ZrCuIn (Cmcm) by r2SCAN → color coordinate L* 76, CIE a* 1, color parameter b* 2, chroma C* 2
Ba3Ir2Zn7 (I4/mmm) by r2SCAN → color coordinate L* 63, CIE a* -2, color parameter b* 0.00, chroma C* 2
Pd5Ga3 (Cmmm) by r2SCAN → color coordinate L* 81, CIE a* -2, color parameter b* 2, chroma C* 3
In4Sb3Se (I-42m) by r²SCAN+rVV10 → color coordinate L* 67, CIE a* -2, color parameter b* -4, chroma C* 4